formula  space group  case  functional  remark  result
WS<sub>2</sub> (0001) [P6<sub>3</sub>/mmc]/Ge<sub>2</sub>Sb<sub>2</sub>Te<sub>5</sub> (0001) [P-3m1] junction  -  -  r2SCAN+rVV10 with HSE06 band edges  -  valence band step from the substrate to the film -0.770 eV; conduction band step from the substrate to the film 0.401 eV
Ba1 Ni5 Si2  Immm, no. 71  -  DFT (r2SCAN)  -  DOS at E<sub>F</sub> 0.58 per eV per atom
In2 Mn1 O6 Sn1  R3, no. 146  temperature: 300 K  r2SCAN+U  -  phonon thermal conductivity along the a axis 9.6 W m-1 K-1; κ<sub>L</sub> along b 9.6 W m-1 K-1; lattice thermal conductivity along the c axis 9.5 W m-1 K-1
Bi4 Ge1 S7  Cm, no. 8  -  r2SCAN with spin–orbit coupling  The undoped crystal's own electrons and holes change the coefficient by 10 μV/K or more up to 10¹⁹ per cm³ at 600 K and up to 10²⁰ at 900 K, and the second set's often at heavier doping and lower temperature too. Those values, of which some even have their sign reversed, hang on the gap, and on giving electrons and holes the same relaxation time. r2SCAN usually makes a gap too narrow. HSE06 gives these bands a gap of 0.56 eV  undoped electrical conductivity over relaxation time along the best-conducting direction at 300 K 0.0063 ×10¹⁸ per Ω m s; undoped electrical conductivity over relaxation time along the best-conducting direction at 600 K 0.44 ×10¹⁸ per Ω m s; undoped electrical conductivity over relaxation time along the best-conducting direction at 900 K 2.1 ×10¹⁸ per Ω m s; σ/τ (no doping, second principal direction, T = 300 K) 0.0044 ×10¹⁸ per Ω m s; σ/τ (no doping, second principal direction, T = 600 K) 0.29 ×10¹⁸ per Ω m s; σ/τ (no doping, second principal direction, T = 900 K) 1.3 ×10¹⁸ per Ω m s